| formula | method | nearest neighbours (Te–Br) [Å] | nearest neighbours (K–Br) [Å] |
|---|---|---|---|
| tetragonal K₂TeBr₆ | r²SCAN+rVV10 | 2.71 | 3.40 |